First-principles data

r2SCANh predicts that PbZn31O16Se16 (C2) has a conventional cell volume of 2129 Å³ and a number of atoms in the cell of 128.